Computed values

DFT (r2SCAN) run on BaCr10S16 (P-1) finished: bulk modulus = 61 GPa
DFT (r2SCAN) run on La2ZnPdO6 (R-3) finished: bulk modulus = 166 GPa
DFT (r2SCAN) run on orthorhombic SrPdSn6 (Amm2) finished: bulk modulus = 45 GPa
DFT (r2SCAN) run on orthorhombic Y6CdIn5 (Immm) finished: bulk modulus = 62 GPa